Simulation summary

* Ta2Nb5 in No. 139: MACE-MPA-0 (machine-learned potential) unit cell volume (Z = 2) 256.3 Å³
* CSi3 in No. 10: optPBE-vdW unit cell volume 123.3 Å³, number of formula units Z 2
* TaNb3N4 in No. 25: DFT (PBEsol) unit cell volume 85.27 Å³, number of formula units Z 1, volume per atom 10.66 Å³
* LiCu3Fe4O12 in No. 204: r2SCAN+U unit cell volume (Z = 2) 386.4 Å³